Li₂ThSnSe₄ (space group P2/m, no. 10)
functional: PBEsol
cell volume (8 atoms): 191.8 Å³
volume per atom: 23.97 Å³

ZrNi₄Sn (space group F-43m, no. 216)
functional: PBEsol
volume of the conventional unit cell: 319.4 Å³
number of formula units Z: 4